Simulation summary

| Crystal | Space group | Theory | Minimum waveguide pitch (two guides, λ = 1310 nm) [nm] |
|---|---|---|---|
| tetragonal MgHfN2 | I4_1/amd, tetragonal | MPB, on r²SCAN with the gap of HSE06 | 1266 |